DFT results

MnFe2Si (Fm-3m), +1.2% shear strain between [110] and [001] / r2SCAN / calculated VBM–CBM gap: 0.00 eV
BeMgSi₂C₃ (P6₃/mmc, no. 194) / HSE06 / calculated VBM–CBM gap: 2.37 eV
AgCoBa₂C (P4/mmm, no. 123), under 3 GPa pressure / r2SCAN / calculated VBM–CBM gap: 0.00 eV
ZnAgBSe₃ (Pna2₁, no. 33) / r2SCAN+rVV10 / calculated VBM–CBM gap: 1.76 eV
C17H8Fe2O5 (P-1) / r2SCAN+rVV10 / calculated VBM–CBM gap: 2.02 eV
lithium sulphide (P6₃/mmc, no. 194) / GW (G0W0 from PBE) / calculated VBM–CBM gap: 4.80 eV
AlTa3S6 (P63/mcm) / r2SCAN / calculated VBM–CBM gap: 0.00 eV
Li3Co2GaO6 (C2/m) / r2SCAN+U / calculated VBM–CBM gap: 3.20 eV
CaMn₂P₄O₁₄ (P1, no. 1) / HSE06 / calculated VBM–CBM gap: 2.90 eV
ZnNa₂GeTe₄ (I-4, no. 82) / HSE06 / calculated VBM–CBM gap: 1.78 eV
Ga₂Au₄CuCa (R-3m, no. 166) / r2SCAN / calculated VBM–CBM gap: 0.00 eV
SrZrSe3 (Pnma) / HSE06+D3 / calculated VBM–CBM gap: 0.61 eV
Pb₃AlZr₅ (P6₃/mcm, no. 193) / r2SCAN / calculated VBM–CBM gap: 0.00 eV
C₃H₆CrN₂O₆ (P2₁/m, no. 11) / GW (G0W0 from r2SCAN) / calculated VBM–CBM gap: 3.98 eV
NdNi4Si (Cmmm) / MS-PBEl / calculated VBM–CBM gap: 0.00 eV
RhNiSr₂O₆ (Fm-3m, no. 225) / HSE06 / calculated VBM–CBM gap: 1.14 eV